θ-CuAl2 [I4/mcm] by r2SCAN+rVV10 -> net moment 0.00 μB/atom